Computed values

| Formula | Space group | System | Method | Remark | Result |
|---|---|---|---|---|---|
| Na$_{4}$Zr$_{2}$Se$_{3}$S$_{3}$ | Cm | - | PBEsol | - | average Na-site bond length (7 nearest neighbors) 3.015 Å |
| cesium scandium double molybdate (CsScMo$_{2}$O$_{8}$) | P-3m1 | $\mathrm{Mo_{Sc}}$ defect | r2SCAN with HSE06 band edges | further charges may be stable | ZPL of the conduction-band-to-defect transition (initial charge state +2) 2.99 eV; lattice relaxation energy for electron capture by the +2 charge state 0.64 eV; average phonon energy for electron capture in charge state +2 104 meV; lower bound on the Huang–Rhys factor S for electron capture in charge state +2 6.2; classical barrier for nonradiative electron capture in the +2 charge state 2.14 eV; PL band maximum ħω_max for radiative capture of a CBM electron in charge state +2 2.34 eV |
| Ba$_{6}$SnNb$_{4}$O$_{18}$ | R-3m | $\mathrm{La_{Ba}}$ defect, 6c site (0, 0, 0.09) | r2SCAN with HSE06 band edges | further charges may be stable | unpaired electron count at charge +1 0.00; unpaired electron count at charge 0 1 |
| Sb on AlP(110) | - | - | r2SCAN with HSE06 band edges | this method failed a lab check: a barrier's change between two contacts on one III–V crystal; this method failed a lab check: a barrier's change between two nitrides or other such compounds on Si or Ge | Schottky barrier Φ$_{n}$ 0.70 eV; Schottky barrier Φ$_{p}$ 1.56 eV |
| Zr$_{4}$InSnN$_{2}$ | P-6m2 | - | r2SCAN | - | real dielectric function ε$_{1}$(633 nm) 2.2; ε$_{2}$ at 633 nm 21 |
| Zr$_{6}$VIr$_{5}$ | Cmmm | - | r2SCAN | - | N(E$_{F}$) with SOC 0.64 per eV per atom; cohesive energy with SOC 6.60 eV per atom |
| orthorhombic copper metagermanate | Pmma | - | r2SCAN+D4 | - | formation energy -1.39 eV per atom |
| EuH$_{2}$C$_{2}$O$_{6}$ | Amm2 | - | PBEsol | - | maximum spin magnetic moment on a single atom 6.111 μB |
| MgCoGe | Pnma | - | r2SCAN | - | maximum ρλ over the transport axes 51.9 ×10⁻¹⁶ Ω m² |
| Ba$_{2}$SrI$_{6}$ | P-62m | at T = 300 K | r2SCAN+rVV10 | - | cubic force at classical thermal amplitudes (% of harmonic) 21; four-phonon percentage of the total scattering rate of heat-carrying phonons 14; percentage of lattice thermal conductivity from wave-like tunnelling 27 |
| Cs$_{3}$Fe$_{2}$Cl$_{9}$ | P-3m1 | - | HSE06 | - | electronic dielectric constant 3.38; refraction index 1.84; optical anisotropy Δn 0.050; R (below E$_{g}$) 0.087; α$_{el}$ 40.7 Å³ per formula unit |
| Y$_{2}$Cu$_{2}$Ag (010) surface | Cmmm | - | r2SCAN+rVV10 | - | surface energy per unit area 1.27 J/m2 |